Simulation summary

At the r2SCAN level, Dy3NiGaS7 (P63) (at 600 K) shows a lattice thermal conductivity κL in the a direction of 0.79 W/(m K), a lattice thermal conductivity along [010] of 0.79 W/(m K) and a lattice part of the thermal conductivity along c of 1.3 W/(m K).